{"compound": "Ti₂MoZn", "space_group": "P4/mmm", "method": "r2SCAN", "abs(C_Q) for Mo [MHz]": 4.26, "position of the highest-frequency peak in the molybdenum NQR spectrum [MHz]": 1.28, "electric field gradient V_zz at Zn [×10²¹ V/m²]": 0.89, "η of the EFG at Zn": 0.00, "abs(C_Q) for Zn [MHz]": 2.63, "position of the highest-frequency peak in the zinc NQR spectrum [MHz]": 0.789}
{"compound": "La₂RhCuAs₂O₂", "space_group": "P4̄m2", "method": "r2SCAN", "abs(C_Q) for As [MHz]": 14.4, "position of the highest-frequency peak in the arsenic NQR spectrum [MHz]": 7.22}